At the r2SCAN+rVV10 level, tetragonal Sr3Ti2O7 (001) on monoclinic Ta2O5 (110) shows a work of interfacial separation of 1.54 J/m², a shortest interfacial contact distance of 1.94 Å and an interfacial dipole energy of -3.13 eV. According to r2SCAN, CoUGe (Pnma) has an unsigned on-site spin magnetic moment (U, w/ SOC) of 1.87 μ_B, an unsigned on-site spin magnetic moment (Co, w/ SOC) of 1.33 μ_B and a total spin mag. moment incl. SO coupling of 1.03 μB per formula unit. At the r2SCAN level, Au2Cu4Pt (I4/mmm) shows an interband imaginary permittivity ε″ at 3 eV of 8.0 and an interband imaginary permittivity ε″ at 5 eV of 5.5. According to LDA, CsRbTe3 (Cmc21) (remark: doubtful: it includes the strain energy of another functional's geometry) has a ΔEf of -0.71 eV/atom. According to r2SCAN, Ga2In2Mg3 (P-1) has a magnitude of CQ(Ga) of 23.2 MHz and a highest NQR transition frequency for Ga of 12.6 MHz. According to r2SCAN+rVV10, PuB2O6 (C2) has an energy above the convex hull of 0.0 meV atom⁻¹, a crystal binding energy relative to isolated atoms of 6.37 eV/atom, a ρ of 5.28 g/cm3 and a spin-orbit-corrected formation energy per atom of -2.692 eV/atom. According to r2SCAN+rVV10, amorphous As19Ge11Se70 (remark: a learned potential made the glass; its conductivities tend to be high) has a Cahill-Watson-Pohl minimum thermal conductivity at T = 300 K of 0.24 W/m·K, a Cahill–Pohl κ_min in the high-temperature limit of 0.24 W/m·K, a speed of sound (longitudinal) of 2.07 km/s and a shear-wave velocity VS of 1.09 km/s. At the HSE06 level, AlGe2Te (P-3m1) shows a calculated band gap Eg of 1.19 eV.